PBEsol+D3(BJ)-ATM run on CuAlCl₄ (C2) finished: cell volume (Z = 2) = 266.9 Å³, volume per atom = 22.24 Å³
r²SCAN run on CsLaZnTe₃ (Cmcm) finished: unit cell volume = 953.8 Å³, number of atoms in the cell = 24
r²SCAN run on Sr2LaScO5 (C2) finished: unit cell volume = 558.4 Å³, number of formula units Z = 4, volume per atom = 15.51 Å³
GGA-PBEsol run on HgCd2S2Se (P3m1) finished: unit cell volume (Z = 1) = 156.2 Å³
r²SCAN run on Al₆AsN₅ (P31m) finished: volume of the unit cell (12 atoms) = 142.6 Å³, volume per atom = 11.88 Å³
rev-vdW-DF2 run on InOI (Pmmn) finished: unit-cell volume = 147.2 Å³, number of formula units Z = 2
DFT-LDA run on MoN (P63/mmc) finished: unit cell volume (Z = 4) = 76.60 Å³
MACE-MPA-0 (machine-learned potential) run on V₃Mn (Fm3̄m) finished: conventional cell volume = 202.4 Å³, number of atoms in the cell = 16
r²SCAN run on inverse perovskite Rb₃AuO finished: volume of the unit cell (5 atoms) = 167.8 Å³, volume per atom = 33.57 Å³
PET-OMat-S (machine-learned potential) run on HfTa3Si2 (Fmm2) finished: unit cell volume = 401.1 Å³, number of formula units Z = 4, volume per atom = 16.71 Å³
GGA-PBEsol run on Ga2AlSb3 (Cmc21) finished: cell volume V = 689.2 Å³, number of atoms in the cell = 24
SCAN+rVV10 run on Mo3As2P (P-62c) finished: unit cell volume (Z = 2) = 183.1 Å³